Calculated properties

Q: What does r2SCAN meta-GGA give for PdGa₃ (space group Cmcm, #63)?
A: The mean Bader basin volume (Pd) is 19.1 Å³ and the mean Bader basin volume (Ga) is 15.8 Å³.